* Tl3GdBr6 [P21/c]: r2SCAN+rVV10 E_hull 35 meV/atom, cohesive energy 3.44 eV/atom, crystallographic density D_x 5.97 g/cm3, formation energy per atom including spin-orbit coupling -1.364 eV/atom